Formula  Symmetry  System  Theory  Tension-positive uniaxial stress [GPa]
monoclinic strontium ruthenium iron oxide Sr2RuFeO6  C2/m  -1% uniaxial strain along [100]  r2SCAN  -2.439